| compound | symmetry | functional | result |
|---|---|---|---|
| Y2B3C2 | Cmmm | DFT (r2SCAN) | phonon energy at which the cumulative resistivity at 77 K reaches 50% of its total 20 meV |
| GaAsSb (50% Sb)/AlAsSb (56.25% Sb) on a (110) InP substrate | - | HSE06 + spin-orbit coupling | CBO (second layer relative to the first layer) 0.322 eV; VBO (first layer relative to the second layer) 0.351 eV; theoretical band gap Eg of the first layer 0.726 eV; theoretical band gap Eg of the second layer 1.399 eV |